Calculated properties

BaAu$_{2}$Sb$_{2}$ (P2$_{1}$/m, monoclinic) | r2SCAN+rVV10 | magnetization M 0.00 μ_B/atom
Mg2Sc2MoWO8 (C2/m) | r2SCAN+D3(BJ) (remark: not the ground state; doubtful: the cell and its end members may not have kept one structure) | mixing enthalpy with respect to Imma MgScMoO$_{4}$ and Imma MgScWO$_{4}$ -70.42 meV atom⁻¹